Calculated properties

MgAl2 [I41/amd] by r2SCAN -> width of the photon-energy range with indefinite permittivity 0.00 eV, chroma 1, lightness L* 95, CIE a* -1, b* -1, minimum ħω_p over polarizations 8.48 eV
BiNbSe2 [P-6m2] by r2SCAN+rVV10 -> width of the photon-energy range with indefinite permittivity 0.51 eV, chroma 7, lightness L* 69, CIE a* 3, b* -7, minimum ħω_p over polarizations 1.49 eV
SrNiIn2 [Cmcm] by r2SCAN -> width of the photon-energy range with indefinite permittivity 0.00 eV, chroma 2, lightness L* 75, CIE a* 0.00, b* -2, minimum ħω_p over polarizations 3.31 eV
Mg3NiPt2Sn3 [I-4m2] by r2SCAN -> width of the photon-energy range with indefinite permittivity 0.00 eV, chroma 18, lightness L* 82, CIE a* 0.00, b* 18, minimum ħω_p over polarizations 5.79 eV
BaMo2N4 [I-4] by r2SCAN -> width of the photon-energy range with indefinite permittivity 0.00 eV, chroma 17, lightness L* 47, CIE a* 14, b* -10, minimum ħω_p over polarizations 2.85 eV
Sc2ZrS4 [P4/mmm] by r2SCAN -> width of the photon-energy range with indefinite permittivity 0.00 eV, chroma 8, lightness L* 52, CIE a* -1, b* -8, minimum ħω_p over polarizations 4.85 eV